RuO2F (Pnna); DFT-r2SCAN; quadrupole coupling size (O) 3.26 MHz; highest NQR line (O) 0.958 MHz; field gradient Vzz (F) 14.0 ×10²¹ V/m²; field gradient's asymmetry (F) 0.31
hexagonal lanthana (P-3m1); DFT (LDA); isotropic shear modulus 48.8 GPa; isotropic Young's modulus 130 GPa; isotropic Poisson's ratio 0.336; elastic constant C11 233 GPa; elastic constant C12 141 GPa; elastic constant C13 94.4 GPa
UH2Cl2 (R-3m); r²SCAN+rVV10; mean Bader basin volume (U) 17.2 Å³; mean Bader basin volume (H) 5.0 Å³; mean Bader basin volume (Cl) 26.7 Å³
rubidium silver manganese bromide (Rb3AgMn2Br9) (P-3m1); r²SCAN+U+rVV10; net magnetic moment 0.60 μB per atom
Sc-Ru-Rh-In compound ScRuRhIn (Pmmm); DFT-r2SCAN; elastic constant (C44) 80.1 GPa; elastic constant (C55) 92.4 GPa; elastic constant (C66) 77.7 GPa
calcium gold silicide (CaAu5Si2) (Immm), -0.5% uniaxial strain parallel to [010]; PET-MAD-S 1.6 (machine-learned potential); volume 19.0 Å³ per atom
Rb(H2SO4)(HSO4) (P2_1/c); r²SCAN shifted to the HSE06 gap; refractive index at long wavelengths 1.52; electronic permittivity 2.30; refractive index at 589 nm 1.53; birefringence at long wavelengths 0.041; birefringence at 589 nm 0.042; Abbe number 88
calcium rhodium germanide (CaRhGe3) (I4mm); DFT-r2SCAN; plasma frequency 4.27 eV; rms Fermi velocity 6.37 ×10⁵ m/s; resistivity times mean free path 18.3 ×10⁻¹⁶ Ω m²; lowest plasma frequency 3.92 eV; highest plasma frequency 4.89 eV; resistivity times mean free path along best axis 13.8 ×10⁻¹⁶ Ω m²
ZrCuAl5 (P4/mmm); DFT-r2SCAN; formation energy -0.30 eV per atom
orthorhombic Dy2TiO5, for T = 300 K; DFT-r2SCAN; lattice thermal conductivity (a) 5.8 W/(m K); lattice thermal conductivity (b) 10 W/(m K); lattice thermal conductivity (c) 6.3 W/(m K)
MgCdSn2As4 (I-4), Co on Sn's site, site 2d at 0 0.5 0.75; r²SCAN+rVV10 with HSE06 band edges; emission width at 300 K (electron capture at charge 0) 0.20 eV
LiVSi2O6 clinopyroxene (C2/c), Li diffusion via vacancies, ion charge: 1, path: the easiest; HSE06 on a learned potential's paths; migration barrier 1.65 eV